{"formula": "Nb1 Ti1", "sg": "I4/mmm, No. 139", "xc": "r2SCAN+SOC", "volume of the unit cell (Z = 8) [Å³]": 280.8, "volume per atom [Å³]": 17.55}
{"formula": "Pd1 Sc1", "sg": "Pm-3m, No. 221", "xc": "rVV10", "volume of the unit cell (2 atoms) [Å³]": 36.78}